First-principles data

FeTe$_{2}$Zn in R3m, no. 160 was studied in LDA (remark: not the ground state), where its magnetic moment equals 3.42 μB per formula unit.
Heusler MgNi$_{2}$Sn was studied in PBE, where its total magnetic moment equals 0.00 μB per formula unit.
Within r2SCAN, AlPt$_{2}$Sc$_{2}$ in P4/mbm, no. 127 is found to have a M$_{tot}$ of 0.00 μB per formula unit.
Within HSE06, johachidolite (AlB$_{3}$CaO$_{7}$) is found to have a magnetic moment per formula unit of 0.00 μB.
CaF$_{5}$Ni in P2$_{1}$/c, no. 14 was studied in r2SCAN+U, where its M$_{tot}$ equals 0.00 μB per formula unit.
Within r2SCAN, OsScZn in Cmcm, no. 63 is found to have a M$_{tot}$ of 0.00 μB per formula unit.
beta-C$_{2}$O$_{4}$Rb$_{2}$ was studied in PBEsol, where its magnetic moment equals 0.00 μB/formula unit.
GaO$_{6}$V$_{2}$ in C2/m, no. 12 was studied in r2SCAN (remark: another spin order may be lower), where its magnetic moment equals 1.00 μB/formula unit.